[r2SCAN+rVV10] Pt4Ag3Sn [I4/mmm]: unit cell volume (Z = 2) = 259.4 Å³
[r2SCAN+rVV10] Cu2MgGeTe4 [I-42m]: unit cell volume = 448.3 Å³, number of atoms in the cell = 16
[r2SCAN+rVV10] monoclinic C2H8CaN8O6 [C2/c]: unit cell volume = 923.0 Å³, number of formula units Z = 4
[r2SCAN] hexagonal CuNiSrSi [P63mc]: unit cell volume (8 atoms) = 151.4 Å³
[r2SCAN] monoclinic FeCoNiCuSr2N4 [P2]: unit cell volume = 276.2 Å³, number of formula units Z = 2
[r2SCAN] orthorhombic NiMnLa2Ge4 [Amm2]: unit cell volume (Z = 2) = 325.6 Å³
[r2SCAN] monoclinic InB3P2As2 [Cm]: unit cell volume = 252.0 Å³, number of atoms in the cell = 16, volume per atom = 15.75 Å³
[r2SCAN] monoclinic CsNa2Be6B5O15 [C2]: unit cell volume = 647.3 Å³, number of atoms in the cell = 58
[r2SCAN+rVV10] tetragonal Pt3CoY2Si4 [P-4m2]: unit cell volume (Z = 1) = 165.0 Å³, volume per atom = 16.50 Å³
[r2SCAN] rock-salt YTe [Fm-3m]: unit cell volume = 234.3 Å³, number of atoms in the cell = 8
[PBEsol] monoclinic NbTaScLuO8 [P2]: unit cell volume = 143.3 Å³, number of formula units Z = 1
[SevenNet-0 (machine-learned potential)] orthorhombic Ni2Ir3GeSi4 [Amm2]: unit cell volume (Z = 2) = 282.1 Å³
[PBE] TlAlO2 [Fd-3m]: unit cell volume = 528.6 Å³, number of atoms in the cell = 32
[HSE06] NaMg2AlO4 [Pmn21]: unit cell volume (Z = 2) = 192.0 Å³, volume per atom = 12.00 Å³
[rev-vdW-DF2] CrZrTe4 [P2/m]: unit cell volume (6 atoms) = 166.1 Å³
[r2SCAN] tetragonal Ni4Ti3Sb4 [I-42m]: unit cell volume (Z = 2) = 401.5 Å³
[r2SCAN] orthorhombic Ta5B6 [Cmmm]: unit cell volume = 233.9 Å³, number of formula units Z = 2
[r2SCAN+D3(BJ)] monoclinic C3H3BrN2Se3 [P21/m]: unit cell volume = 419.3 Å³, number of atoms in the cell = 24, volume per atom = 17.47 Å³
[SevenNet-0+D3(BJ) (machine-learned potential)] rhombohedral Sb2Se2Te [R3m]: unit cell volume (hexagonal axes, Z = 3) = 422.6 Å³, volume per atom = 28.17 Å³
[HISS] La2W4SiGe3C2 [I4mm]: unit cell volume = 396.6 Å³, number of formula units Z = 2
[r2SCAN+rVV10] orthorhombic Hf2NiCaO7 [Cmcm]: unit cell volume = 479.2 Å³, number of formula units Z = 4
[optB88-vdW] orthorhombic Ge2SSe [Pmc21]: unit cell volume = 193.3 Å³, number of atoms in the cell = 8, volume per atom = 24.17 Å³
[LDA] rocksalt indium(III) nitride [Fm-3m]: unit cell volume = 99.28 Å³, number of formula units Z = 4
[r2SCAN+D3] trigonal CsNO3 (cesium nitrate) [P31]: unit cell volume (45 atoms) = 774.0 Å³